Computed values

r2SCAN+rVV10 gives Hg2ZnTe3 in Cc (at 300 K) an ω at 50% κ<sub>ph</sub> accumulation of 15 cm^-1 and an ω at 90% κ<sub>ph</sub> accumulation of 67 cm^-1.
DFT-r2SCAN gives SnMgTeO<sub>6</sub> in P-31c (at 300 K) an ω at 50% κ<sub>ph</sub> accumulation of 90 cm^-1 and an ω at 90% κ<sub>ph</sub> accumulation of 191 cm^-1.
DFT-r2SCAN predicts that Y<sub>2</sub>CSe in R-3m (at 300 K) has an ω at 50% κ<sub>ph</sub> accumulation of 97 cm^-1 and an ω at 90% κ<sub>ph</sub> accumulation of 169 cm^-1.
DFT-r2SCAN predicts that ErCsP<sub>2</sub>O<sub>7</sub> in P2<sub>1</sub>/c (at 300 K) has an ω at 50% κ<sub>ph</sub> accumulation of 34 cm^-1.
DFT-r2SCAN predicts that rhombohedral perovskite AlLaO<sub>3</sub> (at 300 K) has an ω at 50% κ<sub>ph</sub> accumulation of 208 cm^-1 and an ω at 90% κ<sub>ph</sub> accumulation of 466 cm^-1.
DFT-r2SCAN gives M'-TaTmO<sub>4</sub> (at 600 K) an ω at 50% κ<sub>ph</sub> accumulation of 70 cm^-1 and an ω at 90% κ<sub>ph</sub> accumulation of 427 cm^-1.
DFT-r2SCAN gives Sr<sub>3</sub>B<sub>2</sub>S<sub>6</sub> in C2/c (at 300 K) an ω at 50% κ<sub>ph</sub> accumulation of 49 cm^-1 and an ω at 90% κ<sub>ph</sub> accumulation of 107 cm^-1.
r2SCAN+rVV10 gives ordered InSb<sub>0.5</sub>P<sub>0.5</sub> in I-42d (at 600 K) an ω at 50% κ<sub>ph</sub> accumulation of 29 cm^-1 and an ω at 90% κ<sub>ph</sub> accumulation of 83 cm^-1.
DFT-r2SCAN gives CuNb(PO4)2 in P21/m (at 300 K) an ω at 50% κ<sub>ph</sub> accumulation of 54 cm^-1 and an ω at 90% κ<sub>ph</sub> accumulation of 198 cm^-1.
DFT-r2SCAN gives AgYSrSe<sub>2</sub>S in Cmcm (at 600 K) an ω at 50% κ<sub>ph</sub> accumulation of 40 cm^-1 and an ω at 90% κ<sub>ph</sub> accumulation of 134 cm^-1.
DFT-r2SCAN gives CrB-type VB (at 300 K) an ω at 50% κ<sub>ph</sub> accumulation of 174 cm^-1 and an ω at 90% κ<sub>ph</sub> accumulation of 272 cm^-1.
DFT-r2SCAN predicts that CsCl-type AlRh (at 300 K) has an ω at 50% κ<sub>ph</sub> accumulation of 109 cm^-1 and an ω at 90% κ<sub>ph</sub> accumulation of 192 cm^-1.